compound & symmetry & theory & result \\
\hline
luzonite-type In3GaAs4 & P-43m & DFT-LDA & cell volume V (8 atoms) 207.5 Å³; volume per atom 25.94 Å³ \\
hexagonal SrCoGa3 & P63/mmc & DFT (r2SCAN) & unit-cell volume 382.4 Å³; number of formula units Z 4; volume per atom 19.12 Å³ \\
In2Ga2TeSe5 & Cm & r2SCAN+D3(BJ) & conventional cell volume 535.3 Å³; number of formula units Z 2 \\
monoclinic TiNiGe2Si2 & C2 & DFT (r2SCAN) & volume of the unit cell (Z = 2) 171.6 Å³; volume per atom 14.30 Å³ \\
orthorhombic PbBiO2Cl & Cmcm & DFT (PBE) & cell volume (Z = 4) 411.0 Å³ \\
Cs3SnF5 & Pc & r2SCAN+rVV10 & cell volume 431.1 Å³; number of atoms in the cell 18; volume per atom 23.95 Å³ \\
monoclinic Cs2OsH7 & C2/c & DFT (r2SCAN) & unit cell volume (Z = 4) 694.4 Å³; volume per atom 17.36 Å³ \\
rhombohedral GeSnC2 & R3m & DFT (PBE) & unit cell volume (hexagonal axes) 178.1 Å³; number of formula units Z 3 \\
orthorhombic CdBe4PoTe4 & Imm2 & r2SCAN+rVV10 & volume of the conventional unit cell (Z = 2) 499.2 Å³ \\
rhombohedral BiSiTe3 & R-3 & r2SCAN+D4 & volume of the conventional unit cell (hexagonal axes, Z = 6) 1021 Å³ \\
trigonal BaAg2O2 & P-3m1 & DFT (PBE) & volume of the conventional unit cell 91.47 Å³; number of atoms in the cell 5 \\
BaSrDyNbO6 & P-1 & DFT (r2SCAN) & unit cell volume (Z = 2) 292.6 Å³ \\